Crystal, Space group, System, Method, Result
Sb2S2Te, -, "two-dimensional (2D) nanosheet, parallel bilayer, S-on-Te stacking", HSE06+D3, E_vac − E_VBM 6.16 eV
Y4Zn3Ga, R-3m, -, r²SCAN, root mean square Fermi velocity 3.55 10⁵ m/s; a-axis plasma frequency 3.59 eV; intraband plasma frequency for b-axis polarisation 3.59 eV; plasma frequency ω_p along c 3.50 eV
LaYCu2Si2, P-3m1, -, r²SCAN, modulus of elasticity in shear 56.3 GPa; tensile modulus 141 GPa; Poisson's ratio ν 0.25; mass density 5.69 g/cc; bulk modulus of elasticity 91.8 GPa; universal elastic anisotropy (A_U) 0.65
Ag3Mg2F7, I4/mmm, -, r2SCAN with spin–orbit coupling, valence-band spin-splitting energy 0.00 meV; valence-band spin-splitting constant 0.00 eV Å; conduction-electron spin splitting 0.00 meV; conduction-band spin-splitting constant α 0.00 eV Å